Computed values

## bismuth iron oxide Bi2FeO6 [P4_2/mnm, #136]
r2SCAN+U results
energy above hull: 65 meV/atom
states at Fermi level: 0.20 per eV per atom
unenhanced Sommerfeld coefficient: 4.23 mJ/(mol K²)
density: 8.03 g/cm³
formation energy with spin-orbit coupling: -1.099 eV/atom